Computed values

r2SCAN+rVV10 gives triclinic RbPuH2Cl8 [P-1] an absolute value of the spin moment μS at the Pu site (SOC included) of 2.94 Bohr magnetons and a total spin moment (SOC included) of 2.86 μB per formula unit. r2SCAN+rVV10 gives Cs4LaU3Se8 [R-3m] an absolute value of the spin moment μS at the U site (SOC included) of 2.53 Bohr magnetons and a total spin moment (SOC included) of 8.66 μB per formula unit. r²SCAN gives orthorhombic FeNi6Pt5 [Immm] an absolute value of the spin moment μS at the Fe site (SOC included) of 3.31 Bohr magnetons, an absolute value of the spin moment μS at the Ni site (SOC included) of 0.92 Bohr magnetons, an absolute value of the spin moment μS at the Pt site (SOC included) of 0.34 Bohr magnetons and a total spin moment (SOC included) of 9.97 μB per formula unit. r²SCAN gives tetragonal Fe2NiAuN [P4/mmm] an absolute value of the spin moment μS at the Fe site (SOC included) of 2.73 Bohr magnetons.